Computed values

Q: What does MS-PBEl give for calcium tantalum zirconium oxide (Ca<sub>2</sub>TaZrO<sub>6</sub>) (R3)?
A: The density of electronic states g(E) within roughly 0.2 eV on either side of the Fermi level is 0.289 states/eV per atom.

Q: What does r2SCAN-L give for Ti5Mo4Al (P4/mmm)?
A: The density of electronic states g(E) within roughly 0.2 eV on either side of the Fermi level is 1.394 states/eV per atom.

Task: estimate the DFT (PBEsol) result for a (100) slab of zirconium tantalum carbide (ZrTaC<sub>2</sub>) (P4/nmm) (d<sub>slab</sub> = 4.8 Å).
Answer: density of electronic states g(E) within roughly 0.2 eV on either side of the Fermi level 0.474 states/eV per atom

Task: estimate the rSCAN result for NbPt (Pmma).
Answer: density of electronic states g(E) within roughly 0.2 eV on either side of the Fermi level 0.808 states/eV per atom and average band velocity magnitude at E<sub>F</sub> 4.391 10⁵ m/s

Task: estimate the HISS result for the Ca-Ag compound CaAg<sub>2</sub> (Imma).
Answer: density of electronic states g(E) within roughly 0.2 eV on either side of the Fermi level 0.318 states/eV per atom

Q: What does DFT (PBEsol) give for the Ca-Pd-Zn compound CaPd<sub>2</sub>Zn<sub>2</sub> (I4/mmm)?
A: The density of electronic states g(E) within roughly 0.2 eV on either side of the Fermi level is 0.361 states/eV per atom, the VRH shear modulus G is 18.90 GPa, the polycrystalline Young's modulus (Hill) is 52.84 GPa, the C11 is 100.5 GPa, the C12 is 64.03 GPa and the C13 is 90.10 GPa.

Task: estimate the DFT (PBEsol) result for vanadium aluminum carbide (V<sub>5</sub>Al<sub>2</sub>C<sub>3</sub>) (R-3m) (strained +4.5% in shear between [1-100] and [11-20]).
Answer: density of electronic states g(E) within roughly 0.2 eV on either side of the Fermi level 0.507 states/eV per atom, strain energy 10.66 meV/atom and τ 6.887 GPa

Q: What does DFT (PBEsol) give for tantalum niobium carbide (TaNb<sub>2</sub>C<sub>2</sub>) (R-3m)?
A: The density of electronic states g(E) within roughly 0.2 eV on either side of the Fermi level is 0.372 states/eV per atom, the VRH shear modulus G is 143.4 GPa, the polycrystalline Young's modulus (Hill) is 364.8 GPa, the C11 is 491.5 GPa, the C12 is 118.6 GPa and the C13 is 179.4 GPa.

Q: What does HSE06 hybrid DFT give for a (001) slab of Au-Ag-Sn compound Au<sub>5</sub>Ag<sub>6</sub>Sn (Immm) (d<sub>slab</sub> = 18.4 Å) (remark: doubtful)?
A: The density of electronic states g(E) within roughly 0.2 eV on either side of the Fermi level is 0.263 states/eV per atom.

Task: estimate the DFT (PBEsol) result for tin lead silicide (Sn<sub>2</sub>Pb<sub>3</sub>Si<sub>3</sub>) (Cmm2) (-1% (001) biaxial strain).
Answer: density of electronic states g(E) within roughly 0.2 eV on either side of the Fermi level 0.206 states/eV per atom, strain energy 1.097 meV/atom and mean in-plane stress σ<sub>∥</sub> (positive = tensile) -0.564 GPa

Q: What does DFT (PBEsol) give for the Sc-Zr-W compound ScZrW<sub>4</sub> (F-43m) (-2.25% (111) biaxial strain)?
A: The density of electronic states g(E) within roughly 0.2 eV on either side of the Fermi level is 0.652 states/eV per atom, the strain energy is 21.50 meV/atom and the mean in-plane stress σ<sub>∥</sub> (positive = tensile) is -8.716 GPa.

Q: What does r2SCAN+rVV10 give for the Ir-Cu-Al compound Ir<sub>2</sub>CuAl (P4mm)?
A: The density of electronic states g(E) within roughly 0.2 eV on either side of the Fermi level is 0.712 states/eV per atom and the average band velocity magnitude at E<sub>F</sub> is 3.680 10⁵ m/s.

Q: What does r2SCAN meta-GGA give for PdTeSe (P3m1)?
A: The density of electronic states g(E) within roughly 0.2 eV on either side of the Fermi level is 0.407 states/eV per atom, the average band velocity magnitude at E<sub>F</sub> is 5.815 10⁵ m/s, the ħω_p (directional average) is 4.700 eV, the free-carrier plasma energy in the ab plane is 4.861 eV, the Drude plasma frequency for light polarized along c is 4.361 eV and the (ρλ)_avg over directions is 15.94 10⁻¹⁶ Ω m².

Task: estimate the r2SCAN+SOC result for Sn<sub>2</sub>Si<sub>7</sub>C (R3m) (+0.75% (0001) biaxial strain).
Answer: density of electronic states g(E) within roughly 0.2 eV on either side of the Fermi level 0.074 states/eV per atom

Task: estimate the DFT (PBEsol) result for Cs2VI3F (Immm).
Answer: density of electronic states g(E) within roughly 0.2 eV on either side of the Fermi level 0.408 states/eV per atom, spin polarization ratio near the Fermi energy 100 % and highest spin moment of any atom 2.325 Bohr magnetons

Task: estimate the LAK result for the W-Mo-Pt compound W<sub>3</sub>Mo<sub>3</sub>Pt<sub>2</sub> (P-4m2) (+2.4% (001) biaxial strain, out-of-plane dimension fixed).
Answer: density of electronic states g(E) within roughly 0.2 eV on either side of the Fermi level 0.747 states/eV per atom

Task: estimate the optB86b-vdW result for Sn<sub>2</sub>TiSe<sub>4</sub>Te<sub>2</sub> (C2/m).
Answer: density of electronic states g(E) within roughly 0.2 eV on either side of the Fermi level 0.377 states/eV per atom

Q: What does OFR2 give for W<sub>2</sub>SiC (Imm2)?
A: The density of electronic states g(E) within roughly 0.2 eV on either side of the Fermi level is 0.248 states/eV per atom and the average band velocity magnitude at E<sub>F</sub> is 4.510 10⁵ m/s.

Q: What does DFT-LDA give for SnGe<sub>2</sub>C (R3m) (+1% (0001) biaxial strain)?
A: The density of electronic states g(E) within roughly 0.2 eV on either side of the Fermi level is 0.066 states/eV per atom.

Q: What does r2SCAN+SOC give for the Ta-Ir-Cu compound TaIr<sub>2</sub>Cu (I4/mmm) (-1.6% (001) biaxial strain)?
A: The density of electronic states g(E) within roughly 0.2 eV on either side of the Fermi level is 0.560 states/eV per atom, the average band velocity magnitude at E<sub>F</sub> is 4.883 10⁵ m/s, the strain energy is 5.798 meV/atom and the mean in-plane stress σ<sub>∥</sub> (positive = tensile) is -4.179 GPa.

Task: estimate the MS-PBEl result for TiCu2Ga5 (I4/mmm).
Answer: density of electronic states g(E) within roughly 0.2 eV on either side of the Fermi level 0.281 states/eV per atom

Task: estimate the HSE06 hybrid DFT result for the (11-20) surface of Ag6Cu (R-3) (3.7 Å film).
Answer: density of electronic states g(E) within roughly 0.2 eV on either side of the Fermi level 0.236 states/eV per atom

Task: estimate the optB86b-vdW result for CoCN2 (P63/mmc) (-1% biaxial strain in the (0001) plane).
Answer: density of electronic states g(E) within roughly 0.2 eV on either side of the Fermi level 0.362 states/eV per atom, strain energy 1.551 meV/atom and mean in-plane stress σ<sub>∥</sub> (positive = tensile) -2.485 GPa

Q: What does DFT (PBEsol) give for the Ta-Al compound TaAl (Cmmm)?
A: The density of electronic states g(E) within roughly 0.2 eV on either side of the Fermi level is 0.362 states/eV per atom, the average band velocity magnitude at E<sub>F</sub> is 5.665 10⁵ m/s, the ħω_p (directional average) is 5.144 eV and the (ρλ)_avg over directions is 13.60 10⁻¹⁶ Ω m².